Calculated properties

Compound  Space group  Functional  Result
Mo3ZrSe2Te6  P3m1  r2SCAN+rVV10  unit-cell volume (Z = 1) 307.0 Å³
HfZrC2  Fd-3m  GGA-PBEsol  unit-cell volume (64 atoms) 798.7 Å³
PbSe2 (lead diselenide)  P42/mnm  r²SCAN  unit-cell volume (6 atoms) 185.9 Å³; volume per atom 30.98 Å³
GeSi2  I-4m2  GFN1-xTB (tight binding)  unit-cell volume 273.0 Å³; number of formula units Z 4